Task: estimate the r2SCAN + spin-orbit coupling result for free holes in hexagonal Ge₃Sb₂O₉ (P6₃/m, No. 176).
Answer: thermopower S with 1e+18 carriers/cm³ at 900 K 699 uV/K, thermopower S with 1e+19 carriers/cm³ at 900 K 501 uV/K, thermopower S with 1e+20 carriers/cm³ at 900 K 305 uV/K and thermopower S with 1e+21 carriers/cm³ at 900 K 121 uV/K

Q: What does HSE06 + spin-orbit coupling give for free holes in tetragonal Cu₂MgSnTe₄ (I4̄2m, No. 121)?
A: The thermopower S with 1e+18 carriers/cm³ at 900 K is 296 uV/K, the thermopower S with 1e+19 carriers/cm³ at 900 K is 403 uV/K, the thermopower S with 1e+20 carriers/cm³ at 900 K is 223 uV/K and the thermopower S with 1e+21 carriers/cm³ at 900 K is 87 uV/K.

Task: estimate the r2SCAN + spin-orbit coupling result for free holes in monoclinic In₂AlAsSe₃ (Cm, No. 8) (remark: The undoped crystal's own electrons and holes change the coefficient by 10 μV/K or more up to 10¹⁸ per cm³ at 900 K, and the second set's often at heavier doping and lower temperature too. Those values hang on the gap, and on giving electrons and holes the same relaxation time. r2SCAN usually makes a gap too narrow. HSE06 gives these bands a gap of 1.36 eV).
Answer: thermopower S with 1e+18 carriers/cm³ at 900 K 498 uV/K, thermopower S with 1e+19 carriers/cm³ at 900 K 486 uV/K, thermopower S with 1e+20 carriers/cm³ at 900 K 290 uV/K and thermopower S with 1e+21 carriers/cm³ at 900 K 97 uV/K

Task: estimate the HSE06 + spin-orbit coupling result for free holes in monoclinic SnNS (P2₁/c, No. 14).
Answer: thermopower S with 1e+18 carriers/cm³ at 900 K 658 uV/K, thermopower S with 1e+19 carriers/cm³ at 900 K 460 uV/K, thermopower S with 1e+20 carriers/cm³ at 900 K 265 uV/K and thermopower S with 1e+21 carriers/cm³ at 900 K 96 uV/K

Q: What does r2SCAN + spin-orbit coupling give for electrons in WMo3Te6Se2 (P-6m2) (remark: The undoped crystal's own electrons and holes change the coefficient by 10 μV/K or more up to 10¹⁸ per cm³ at 600 K and up to 10¹⁹ at 900 K, and the second set's often at heavier doping and lower temperature too. Those values hang on the gap, and on giving electrons and holes the same relaxation time. r2SCAN usually makes a gap too narrow)?
A: The thermopower S with 1e+18 carriers/cm³ at 900 K is -151 uV/K, the thermopower S with 1e+19 carriers/cm³ at 900 K is -209 uV/K and the thermopower S with 1e+20 carriers/cm³ at 900 K is -153 uV/K.

Task: estimate the HSE06 hybrid DFT result for free holes in MgAgAs-type ErPdSb.
Answer: thermopower S with 1e+18 carriers/cm³ at 900 K 97 uV/K, thermopower S with 1e+19 carriers/cm³ at 900 K 200 uV/K and thermopower S with 1e+20 carriers/cm³ at 900 K 170 uV/K

Task: estimate the HSE06 + spin-orbit coupling result for electron transport in monoclinic C₇H₂Ag₂O₆ (C2/c, No. 15) (remark: The electrons are so heavy that they may hop rather than move in bands, which the calculation assumes).
Answer: thermopower S with 1e+18 carriers/cm³ at 900 K -827 uV/K, thermopower S with 1e+19 carriers/cm³ at 900 K -629 uV/K, thermopower S with 1e+20 carriers/cm³ at 900 K -430 uV/K and thermopower S with 1e+21 carriers/cm³ at 900 K -228 uV/K

Task: estimate the HSE06 + spin-orbit coupling result for electron transport in orthorhombic TiNiGe (Pnma, No. 62).
Answer: thermopower S with 1e+18 carriers/cm³ at 900 K -22 uV/K, thermopower S with 1e+19 carriers/cm³ at 900 K -23 uV/K, thermopower S with 1e+20 carriers/cm³ at 900 K -30 uV/K and thermopower S with 1e+21 carriers/cm³ at 900 K -67 uV/K